Simulation summary

KDyO₂ (R3̄m, rhombohedral) was studied in r2SCAN, where its cell volume (hexagonal axes, Z = 3) equals 191.9 Å³ and its volume per atom equals 15.99 Å³.
Within r2SCAN+rVV10, Cs₂Li₂Al₃Cl₁₃ (P1, triclinic) is found to have a unit cell volume (20 atoms) of 541.8 Å³.
Within MACE-MPA-0+D3(BJ) (machine-learned potential), As2OS2 (Cmc21) is found to have a unit cell volume of 381.6 Å³ and a number of formula units Z of 4.
Within r2SCAN+U, TiSnO₄ (Pmma, orthorhombic) is found to have a unit cell volume of 151.0 Å³ and a number of formula units Z of 2.
Within r2SCAN, BaLaNO (R3m, rhombohedral) is found to have a unit-cell volume (hexagonal axes) of 238.9 Å³ and a number of formula units Z of 3.
W₈Fe₂Al (Cmmm, orthorhombic) was studied in r2SCAN, where its volume of the conventional unit cell (Z = 4) equals 666.6 Å³.
Li2Fe4O7 (P21) was studied in HSE06, where its cell volume (Z = 2) equals 324.5 Å³.
Within LDA, TiWO₅ (I4mm, tetragonal) is found to have a cell volume V of 239.2 Å³ and a number of atoms in the cell of 14.
Within r2SCAN, HfNiGa (P6̄2m, hexagonal) is found to have a unit cell volume of 136.4 Å³ and a number of atoms in the cell of 9.
Within r2SCAN+D3(BJ), ordered Hf₀.₅Ti₀.₅Te₃ (Pm, monoclinic) is found to have a unit cell volume (8 atoms) of 225.0 Å³.
MgLa₂SiSe₆ (R3̄, rhombohedral) was studied in SevenNet-0 (machine-learned potential), where its unit cell volume (hexagonal axes) equals 772.4 Å³, its number of formula units Z equals 3 and its volume per atom equals 25.75 Å³.
Within r2SCAN+rVV10, antimony(III) azide (P1̄, triclinic) is found to have a unit-cell volume (Z = 2) of 282.0 Å³ and a volume per atom of 14.10 Å³.
RhCu2 (P-3m1) was studied in PET-OMat-S (machine-learned potential), where its cell volume equals 38.30 Å³ and its number of formula units Z equals 1.
Within r2SCAN+U, Co₂TaO₅ (P1̄, triclinic) is found to have a conventional cell volume of 175.0 Å³ and a number of atoms in the cell of 16.
Within r2SCAN, CsCo₂S₂ (I4/mmm, tetragonal) is found to have a unit cell volume of 208.0 Å³, a number of atoms in the cell of 10 and a volume per atom of 20.80 Å³.
Within HSE06+D3(BJ), Sn₃SSe₃Te₂ (P3m1, trigonal) is found to have a cell volume V of 232.6 Å³ and a number of atoms in the cell of 9.